In the lab, BiNbO4 (phase not stated) shows a density of 7.297 g/cm³ (from XRD lattice parameters). BiNbO4 [Cc] was studied in r2SCAN+U, where its mass per unit volume equals 7.18 g/cm³ and its decomposition energy (negative if stable) equals 14 meV per atom.
Within DFT-r2SCAN, Ir3AsS4 [Cc] is found to have a mass per unit volume of 9.99 g/cm³, a decomposition energy (negative if stable) of 70 meV per atom and a crystal binding energy relative to isolated atoms of 5.01 eV per atom.
A (010)-oriented surface of PaC [#63] was studied in r2SCAN+rVV10, where its work function φ equals 2.57 eV.
A sheet of CoTe2 (two layers, parallel, Te over Te) was studied in DFT (LDA), where its electronic density of states near the Fermi level (within about 0.2 eV) equals 0.654 states/eV per atom.
Within revPBE, InAl2GaS6 [#146] (+3.6% equibiaxial strain in (11-20)) is found to have a calculated band gap E_g of 1.50 eV.
Measurements on LuZn (Pm-3m) find a = 3.491 Å (CsCl type, 298 K). Within DFT-PBEsol, B2 LuZn [#221] is found to have a lattice parameter a of 3.434 Å, a mass per unit volume of 9.852 g/cm³ and an average distance from each atom to its closest neighbor of 2.974 Å.
Within DFT-PBEsol, Sr2HfTiO6 [P4/mmm] (+4.5% biaxial strain in the (110) plane, other dimensions held) is found to have an energy difference ΔE with respect to the unstrained lattice of 60.81 meV per atom and an average in-plane normal stress (+ tensile, − compressive) of 15.33 GPa.
A sheet of InGaSe2 [C2/m] (3 layers) was studied in PET-OMat-S+D3(BJ) (machine-learned potential), where its cleavage energy E_cl equals 0.43 J m⁻².
Within DFT-r2SCAN, cubic Cs3Sb [#225] is found to have an ion-clamped dielectric constant (r²SCAN) of 6.62.
TlMnCl3 [#62] was studied in r2SCAN+U, where its net magnetic moment μ equals 0.00 μB/atom.
Within PET-OMAD-S (machine-learned potential), K3LiI4 [#221] (remark: doubtful: the cell and its end members may not have kept one structure) is found to have a mixing energy relative to KI and LiI in the Fm-3m structure of 63.26 meV per atom.
Within DFT-PBEsol, TiRhCoAl [#99] is found to have a cell volume per atom of 13.0 Å³/atom.
A two-dimensional crystal of HfO2 was studied in DFT-HSE06, where its calculated band gap E_g equals 6.53 eV.
Within rev-vdW-DF2, a two-dimensional crystal of GeSb2Se4 (two monolayers in the same orientation, selenium above germanium) is found to have a lattice parameter a of 3.995 Å, an average distance from each atom to its closest neighbor of 2.786 Å, a z_max − z_min of the atomic positions of 23.93 Å and a center-to-center interlayer distance of 13.44 Å.
MnTcBr6 [#44] was studied in r2SCAN+U+rVV10, where its cell volume per atom equals 28.9 Å³/atom.
Na2ZnSiO4 [#7] was studied in DD-r2SCANH with spin-orbit coupling, where its DD-r2SCANH minimum direct gap minus fundamental gap equals 0.20 eV.